Compound; Space group; Functional; Result
MgCa5Te6; C2/m, no. 12; r2SCAN+rVV10; "gap slope with pressure -66.5 meV/GPa; calculated gap slope with log volume 2.86 eV; calculated least direct gap slope with log volume 1.41 eV; hydrostatic bulk modulus 42.9 GPa"
Mg2Sc3TiS8; R-3m; DFT (r2SCAN); "gap slope with pressure -25.8 meV/GPa; calculated gap slope with log volume 1.99 eV; calculated least direct gap slope with log volume 0.91 eV; log moment slope with log volume 0.22; hydrostatic bulk modulus 77.1 GPa"
Al4CoB2O10; P2_1/c, no. 14; r2SCAN+U; "gap slope with pressure -7.1 meV/GPa; calculated gap slope with log volume 1.64 eV; calculated least direct gap slope with log volume 0.99 eV; log moment slope with log volume 0.00; hydrostatic bulk modulus 232 GPa"
LaK3Te2O9; P6_3/mmc, no. 194; DFT (r2SCAN); "gap slope with pressure 74.9 meV/GPa; calculated gap slope with log volume -6.72 eV; calculated least direct gap slope with log volume -6.72 eV; hydrostatic bulk modulus 89.6 GPa"